Compound; Symmetry; System; experiment; Functional; Remark; Result
Fm-3m VN(100) on I41/amd CaCrO4(101); -; -; -; r²SCAN+rVV10 with HSE06 band edges; this method failed a lab check: a barrier's change between two metals on one substrate; "Schottky barrier height for electrons 0.19 eV; Schottky barrier height for holes 3.37 eV"
Sm(HSeO3)(SeO3)·2H2O; P212121; -; -; derived from HSE06, and from the study of self-trapping (r²SCAN+rVV10, with the carrier's self-interaction removed), with any spin-orbit correction; 4f levels left out; calculated E_g (incl. any SOC shift) − STH level depth 3.19 eV
NbW2Mo4; Fmmm; (110) surface, 6.4 Å film; -; HSE06 hybrid DFT; doubtful: it includes the strain energy of another functional's geometry; surface energy γ 3.6 J m-2
IrRh; R-3m; neutral Rh vacancy defect, 32-atom cell, Rh-rich; -; HSE06 hybrid DFT; doubtful: it includes the strain energy of another functional's geometry; defect formation energy 2.0 eV
Ti3NbGe2C2; P3m1; -; -; r2SCAN meta-GGA; -; "Ge 4p PDOS per atom integrated over occupied states 2.8; barycentre of the filled part of the Ge 4p band referenced to the Fermi energy -3.36 eV; C 2p PDOS per atom integrated over occupied states 3.3; barycentre of the filled part of the C 2p band referenced to the Fermi energy -3.96 eV"
La3Ga5HfO14; P321; -; -; r2SCAN meta-GGA; -; "vibrational free energy at 50 K 63 meV per atom; vibrational free energy at 100 K 61 meV per atom; vibrational free energy at 200 K 50 meV per atom; vibrational free energy at 298 K 32 meV per atom; vibrational free energy at 600 K -62 meV per atom; vibrational free energy at 1000 K -242 meV per atom"
CaPd2Sb2; P4/nmm; -; -; r2SCAN meta-GGA; -; calculated band gap including spin-orbit coupling 0.00 eV
C4H8CuN4O8; C2/c; (11-1) surface, outermost layer O (out of HO3), subsurface N, H, O, HO2 (out of HO3) and H, from the bulk band edges; -; HSE06 hybrid DFT; -; surface electron affinity 4.1 eV
Ta3Cu; P4/mmm; -; -; EAM (force field); -; lowest optical-branch frequency at the BZ center (negative for an imaginary mode) 100.4 cm⁻¹
CaMgB14; Imma; -; -; r2SCAN meta-GGA; -; bulk modulus 189 GPa
rutile ruthenium dioxide (100)/perovskite calcium stannate (100) interface; -; -; -; r²SCAN+rVV10; -; "shortest nearest-neighbor distance across the interface 1.96 Å; interface dipole potential step ΔV 0.76 eV"
otavite (cadmium carbonate); -; -; formation enthalpy -750.6 kJ/mol; optB86b-vdW; -; formation energy from the elements -1.5 eV/atom
CrVSe4; P2/m; -; -; r²SCAN+rVV10; -; "average partial charge on chromium by Bader partitioning 1.19 e; average partial charge on vanadium by Bader partitioning 1.42 e; average partial charge on selenium by Bader partitioning -0.65 e"
ordered Cd0.5Zn0.5Ga2O4; R3m; -; -; DFT (PBEsol); doubtful; static dielectric constant κ 13
HoRh3Si2; P6/mmm; -; -; r2SCAN meta-GGA; -; bulk modulus 194 GPa
TlCaCrF6; Imma; -; -; r²SCAN+U; -; magnetisation μ_0M 0.25 T